DFT results

crystal	symmetry	method	volume of the conventional unit cell (16 atoms) [Å³]	volume per atom [Å³]
In1 N2 Sc1	I4₁/amd, No. 141	PBEsol	190.8	11.92